Computed values

formula & symmetry & case & functional & result \\
\hline
Ti4NbC4N & R-3m & temperature: 300 & self-consistent phonons (a learned potential corrected by PBEsol, on DFT's structure as the potential relaxed it when warm) & minimum static SCPH frequency in the superlattice at 300 K with a PBEsol-corrected potential 65 cm^-1; static SCPH frequency of the lowest cell-doubling mode at 300 K with a PBEsol-corrected potential 65 cm^-1; static frequency ω of the lowest-lying q = 0 optical phonon at T = 300 K by SCPH on a PBEsol-corrected potential 129 cm^-1; anharmonicity measure σ at 300 K (SCPH, PBEsol-corrected potential) 0.15; V(300 K) from SCPH with a PBEsol-corrected MLIP 10.12 Å3/atom; lattice vibrational contribution to the free energy at 300 K within SCPH on a PBEsol-corrected potential 63.6 meV/atom \\
rhombohedral LiLaTe$_{2}$ & #166 & temperature: 300 & self-consistent phonons (a learned potential corrected by PBEsol, on DFT's structure as the potential relaxed it when warm) & minimum static SCPH frequency in the superlattice at 300 K with a PBEsol-corrected potential 16 cm^-1; static SCPH frequency of the lowest cell-doubling mode at 300 K with a PBEsol-corrected potential 23 cm^-1; static frequency ω of the lowest-lying q = 0 optical phonon at T = 300 K by SCPH on a PBEsol-corrected potential 85 cm^-1; anharmonicity metric σ$_{A}$ (SCPH, T = 300 K, relaxed with an MLFF corrected to the PBEsol level) 0.30; V(300 K) from SCPH with a PBEsol-corrected MLIP 30.90 Å3/atom; lattice vibrational contribution to the free energy at 300 K within SCPH on a PBEsol-corrected potential -55.7 meV/atom \\
CsRbNa2(O2)2 & P-3m1 & temperature: 300 & self-consistent phonons (a learned potential corrected by PBEsol, on DFT's structure as the potential relaxed it when warm) & minimum static SCPH frequency in the superlattice at 300 K with a PBEsol-corrected potential 28 cm^-1; static SCPH frequency of the lowest cell-doubling mode at 300 K with a PBEsol-corrected potential 28 cm^-1; static frequency ω of the lowest-lying q = 0 optical phonon at T = 300 K by SCPH on a PBEsol-corrected potential 44 cm^-1; static frequency of the lowest zone-center optical phonon, if polar, at 300 K (SCPH, PBEsol-corrected potential) 44 cm^-1; anharmonicity metric σ$_{A}$ (SCPH, T = 300 K, relaxed with an MLFF corrected to the PBEsol level) 0.39; V(300 K) from SCPH with a PBEsol-corrected MLIP 17.95 Å3/atom \\